Calculated properties

compound, symmetry, functional, remark, energy of mixing from SnSe and CaSe in the Fm-3m structure [meV/atom]
Ca3SnSe4, Pm-3m, HSE06, doubtful, 1.106